Calculated properties

DFT (r2SCAN) run on cubic TaTi₃C₄ [No. 221] finished: αV/3 at 100 K = 1.8 ppm/K, αV/3 at 200 K = 4.2 ppm/K, αV/3 at 300 K = 5.6 ppm/K, αV/3 at 400 K = 6.4 ppm/K, αV/3 at 500 K = 6.8 ppm/K, αV/3 at 700 K = 7.2 ppm/K
r²SCAN+rVV10 run on orthorhombic CrBeCs₂Se₄ [No. 70] finished: magnetic moment per atom = 0.25 Bohr magnetons per atom
rVV10 run on rhombohedral Sc₂Te₂S [No. 166] finished: DOS within ~0.2 eV of EF = 0.129 states/eV per atom, Hill-averaged shear modulus GH = 21.74 GPa, modulus of elasticity (Hill average) = 53.62 GPa, second-order elastic constant C11 = 79.13 GPa, second-order elastic constant C12 = 19.63 GPa, second-order elastic constant C13 = 14.84 GPa
r²SCAN+rVV10 run on orthorhombic Zn₂MgSe₂S [No. 36] finished: formation energy per atom = -1.08 eV/atom
hybrid DFT (HSE06) run on 2H-MoS₂ [No. 194], N–Ti defect pair (N_S–Ti_Mo) finished: transition level ε(-/2-) measured from the VBM = 0.87 eV, transition level ε(-/2-) measured down from the CBM = 0.57 eV
hybrid DFT (HSE06) run on monoclinic MgSb₂S₄ [No. 12] finished: computed VBM–CBM gap = 1.97 eV
DFT (r2SCAN) run on tetragonal ZnAu₂Y₃ [No. 123] finished: V/N = 22.9 A^3/atom
MS2 run on cubic PdCuY₂ [No. 225] finished: formation energy per atom = -0.52 eV/atom
mBJ run on orthorhombic Al₂GaAs₃ [No. 20] finished: hole conductivity effective mass (directional harmonic mean) = 0.268 m_e
r²SCAN+U run on monoclinic Mo₂CuCaBa₂F₁₄ [No. 15] finished: Bader partial charge averaged over Ba sites = 1.77 e, Bader partial charge averaged over Ca sites = 1.70 e, Bader partial charge averaged over Cu sites = 1.39 e, Bader partial charge averaged over Mo sites = 2.16 e, Bader partial charge averaged over F sites = -0.78 e
DFT (r2SCAN) run on hexagonal Ir₂Ca [No. 194] finished: resistivity × MFP, worst axis = 12.4 ×10⁻¹⁶ Ω m²
r²SCAN+rVV10 run on Al2NbO5 [P-1] finished: V/N = 10.8 A^3/atom